First-principles data

PBEsol gives Pt3Pd2In [Fddd] a cell volume of 741.4 Å³ and a number of atoms in the cell of 48.
PBEsol predicts that BaYMn2O5 [#123] (remark: not the ground state) has a conventional cell volume (9 atoms) of 110.9 Å³.
SevenNet-0+D3(BJ) (machine-learned potential) predicts that Al3InO4Cl4 [#42] has a conventional cell volume of 787.1 Å³ and a number of formula units Z of 4.
HSE06 gives TiNb2Si3Ge3 [#5] a volume of the conventional unit cell of 270.6 Å³ and a number of formula units Z of 2.
r2SCAN predicts that YScCS [#160] has a conventional cell volume (hexagonal axes, Z = 3) of 205.5 Å³ and a volume per atom of 17.13 Å³.
r²SCAN+rVV10 predicts that Cs2AmBr6 [#164] has a unit-cell volume of 325.1 Å³ and a number of atoms in the cell of 9.
r2SCAN gives CoNiAl5 [Cm] a unit cell volume (14 atoms) of 189.7 Å³.
PBE+U predicts that YCrO4 [I41/amd] has a cell volume V of 323.8 Å³ and a number of atoms in the cell of 24.
MACE-MPA-0 (machine-learned potential) gives Ba8Zn3HgO12 [#1] a unit cell volume of 454.6 Å³, a number of formula units Z of 1 and a volume per atom of 18.94 Å³.
r2SCAN gives Mo5Re3 [#229] a cell volume V (16 atoms) of 245.0 Å³.
r2SCAN predicts that Tm3S4 [C2/m] has a unit-cell volume of 327.0 Å³, a number of atoms in the cell of 14 and a volume per atom of 23.36 Å³.
r2SCAN predicts that BaHgSe2 [Pmc21] has a unit cell volume (16 atoms) of 517.0 Å³.
HSE06 gives LaO2 [#38] a unit cell volume of 185.4 Å³ and a number of atoms in the cell of 12.
PBEsol predicts that Ge3Hf3N8 [#5] has a conventional cell volume (Z = 2) of 344.0 Å³.
PW91 predicts that AuCu3Sn4 [#10] has a cell volume V of 165.3 Å³, a number of atoms in the cell of 8 and a volume per atom of 20.67 Å³.
LAK predicts that LiCa2NSe [#123] has a conventional cell volume (5 atoms) of 94.09 Å³.
LDA gives ordered Sn0.125Ge0.875 [#38] a unit cell volume of 409.4 Å³ and a number of atoms in the cell of 16.
revTPSS gives AgAsSe2 [#166] a cell volume V (hexagonal axes, 12 atoms) of 252.2 Å³ and a volume per atom of 21.02 Å³.
r²SCAN+D3(BJ) predicts that HfPtSnS6 [#8] has a unit-cell volume (18 atoms) of 384.0 Å³.
PBEsol gives Cd2Ta2O7 [#12] a conventional cell volume of 340.6 Å³, a number of atoms in the cell of 22 and a volume per atom of 15.48 Å³.
SevenNet-l3i5 (machine-learned potential) predicts that Zr4C2SbS [#187] has a conventional cell volume (8 atoms) of 135.9 Å³.
PET-OMAD-S (machine-learned potential) gives Pd6Si2Ge [#174] a volume of the conventional unit cell of 127.4 Å³ and a number of formula units Z of 1.
PBE gives BaAuGe3 [I4mm] a volume of the conventional unit cell of 233.4 Å³, a number of formula units Z of 2 and a volume per atom of 23.34 Å³.
TPSS gives Hf2Zr3O10 [#166] a unit-cell volume (hexagonal axes) of 493.5 Å³, a number of formula units Z of 3 and a volume per atom of 10.97 Å³.
r2SCAN predicts that Sr6Ag3Te8 [#166] has a conventional cell volume (hexagonal axes) of 3523 Å³ and a number of atoms in the cell of 102.
HSEsol gives Ba4MnZn3Ge4 [#121] a unit cell volume of 619.6 Å³ and a number of atoms in the cell of 24.
HSE06 gives CoF3 [C2/c] a unit cell volume of 207.2 Å³ and a number of atoms in the cell of 16.
PBE predicts that Ni2GeSi [#11] has a unit cell volume of 103.9 Å³, a number of formula units Z of 2 and a volume per atom of 12.99 Å³.
r2SCAN gives rock-salt GaN [Fm-3m] a cell volume V (8 atoms) of 74.99 Å³.
revTPSS predicts that rock-salt MgS has a conventional cell volume of 141.5 Å³ and a number of formula units Z of 4.
r2SCAN gives MgZn [#38] a conventional cell volume of 71.88 Å³ and a number of formula units Z of 2.
PBEsol predicts that CoNi3Ag4 [#160] has a unit cell volume (hexagonal axes, 24 atoms) of 327.5 Å³ and a volume per atom of 13.65 Å³.